Task: estimate the DFT-r2SCAN result for Pd1 Pt2 Zn3 (space group P4/mmm).
Answer: CIELAB lightness L* 80, CIELAB red-green coordinate a* 0.00, CIE b* 6 and C* 6